DFT results

We ran DFT (r2SCAN) on Co5Ni6Al (Pmmm) and found that its modulus of rigidity is 97 GPa and its E is 253 GPa. When Cs4CaMg3F12 (R-3m) is calculated with DFT (r2SCAN), the modulus of rigidity is 26.4 GPa, the E is 67.5 GPa, the ν is 0.28, the ρ_calc is 4.32 g/cm3, the bulk modulus B is 50.4 GPa and the universal elastic anisotropy (AU) is 0.10.